Simulation summary

FeOCl (space group No. 59)
functional: DFT (PBE)
remark: in its own antiferromagnetic order
net magnetic moment: 0.00 μB per formula unit

Ga4Rh5Mn (space group No. 123)
functional: DFT (r2SCAN)
magnetic moment: 4.72 μB/formula unit

RuCr2Sb6 (space group No. 31)
functional: r²SCAN+rVV10
magnetic moment per formula unit: 0.00 μB

CoAu2InSn (space group P3m1)
functional: MS2
remark: another spin order may be lower
net magnetic moment: 2.08 μB/formula unit